BaGe (Cmcm) / r2SCAN / temperature coefficient of resistivity at 300 K 0.35 % per K / resistivity ρ at T = 77 K 13 uOhm cm / electrical resistivity ρ at 300 K of a 8 nm wire oriented along the most favourable of the three axes 66 uOhm cm / current-weighted carrier mean free path ℓ (300 K) 12 nm / τ_Drude (300 K) 23 fs / κel at 300 K from the Wiedemann–Franz relation 11 W/mK
NiPtSi2 (P2_1/m) / PBEsol + spin-orbit coupling / temperature coefficient of resistivity at 300 K 0.38 % per K / resistivity ρ at T = 77 K 3.1 uOhm cm / electrical resistivity ρ at 300 K of a 8 nm wire oriented along the most favourable of the three axes 33 uOhm cm / current-weighted carrier mean free path ℓ (300 K) 7.2 nm / τ_Drude (300 K) 11 fs / κel at 300 K from the Wiedemann–Franz relation 34 W/mK